Ca2 Cu2 Y1 (#127), neutral O interstitial defect, pure-element reservoirs, 30-atom supercell by PBEsol => E_form -5.8 eV
Hf6VC7 (C2/m), neutral Hf vacancy (site 3 of 3), 42-atom cell, from the pure elements by HSE06 (remark: doubtful: it includes the strain energy of another functional's geometry) => E_form 9.0 eV